Computed values

Compound	Space group	Theory	Result
Sn3PdBa	I4mm	DFT (r2SCAN)	free-carrier plasma frequency 4.6 eV; ⟨v_F²⟩^(1/2) 0.81 ×10⁶ m/s; ω_log 10 meV; ħω̄_2 12 meV; Eliashberg function moment 2∫ω α²F(ω) dω 53 meV²; median phonon energy weighted by α²F(ω)/ω 10 meV
V2NbC2	R-3m	DFT (r2SCAN)	plasma energy ħω_p along a 4.7 eV; ħω_p,c 4.9 eV
Zr5Ir3	P63/mcm	DFT (r2SCAN)	free-carrier plasma frequency 2.7 eV; ⟨v_F²⟩^(1/2) 0.26 ×10⁶ m/s; ω_log 12 meV; ħω̄_2 14 meV; Eliashberg function moment 2∫ω α²F(ω) dω 150 meV²; median phonon energy weighted by α²F(ω)/ω 13 meV
Cu4Er3Si4	Immm	DFT (r2SCAN)	free-carrier plasma frequency 3.2 eV; ⟨v_F²⟩^(1/2) 0.56 ×10⁶ m/s; total DOS at the Fermi level (both spins) 0.21 per eV per atom; Eliashberg coupling constant λ 0.18; electron–phonon transport coupling constant λtr 0.19; phonon energy at 50% of the integrated transport EPC strength λtr 16 meV